Simulation summary

r2SCAN predicts that a (01-15) slab of CoFe2Mn2 [R-3m] has a work function φ of 4.44 eV.
PBEsol gives a 2D form of HfSTe (remark: doubtful) a work function φ of 4.97 eV.
r2SCAN gives a (001) slab of In2RhLa [Cmcm] (outermost layer In, subsurface LaRh) a work function φ of 4.01 eV.
r2SCAN predicts that a (011) slab of AlHf3N [Cmcm] has a work function φ of 3.76 eV.
r2SCAN predicts that a (10-11) slab of Al2GaFe3 [P6_3/mmc] has a work function φ of 4.21 eV.
HSE12s predicts that a (0001) thin film of Rh3Ta (≈11 Å thick, Rh → Co substitution at the outermost Rh sites) has a work function φ of 4.48 eV.
r2SCAN predicts that a (11-20) slab of InPdDy [P-62m] (outermost layer Dy, subsurface 3 Pd) has a work function φ of 3.74 eV.
r2SCAN predicts that a (201) slab of InY2Si2 [P4/mbm] has a work function φ of 3.83 eV.
r2SCAN predicts that a (100) slab of PdMg4La [Pmma] (outermost layer LaMgPd, subsurface Mg) has a work function φ of 3.21 eV.
r2SCAN predicts that a (111) slab of Co3ScC [Pm-3m] (outermost layer ScCo3, subsurface C) has a work function φ of 3.98 eV.
r2SCAN predicts that a (101) slab of RuTi3O8 [Immm] (outermost layer half a layer of O, subsurface half a layer of RuO2, half a layer of O and Ti) has a work function φ of 5.84 eV.
r2SCAN gives a (010) slab of V5La4Si4O22 [C2/m] (outermost layer half a layer of V2O12, subsurface La4V3Si4O10) a work function φ of 4.09 eV.
r2SCAN predicts that a (110) slab of Sn4Ir4Sr3 [I-43m] (outermost layer SrIr2Sn2, subsurface Ir) has a work function φ of 3.53 eV.
r2SCAN gives a (103) slab of Al2Pd5Y [I4/mmm] (outermost layer half a layer of Al, subsurface Pd) a work function φ of 3.69 eV.
r2SCAN predicts that a (102) slab of Ni2KS2 [I4/mmm] has a work function φ of 3.57 eV.
r2SCAN gives a (110) slab of cubic quadruple perovskite Mn7SrO12 (outermost layer 2 O, subsurface Mn4O2) a work function φ of 5.38 eV.